crystal & symmetry & system & functional & band gap used in the calculation (HSE06 with spin-orbit coupling) [eV] \\
\hline
Cu2MgSnTe4 & I-42m & temperature: 900, bands: hse06, carriers: electrons, doping: 19 & r²SCAN's bands fitted to HSE06's (with spin-orbit coupling) & 0.75 \\
Au₆Sc₅LuSb₈ & I4̄, No. 82 & temperature: 600, bands: hse06, carriers: electrons, doping: 19 & r²SCAN's bands fitted to HSE06's (with spin-orbit coupling) & 0.78 \\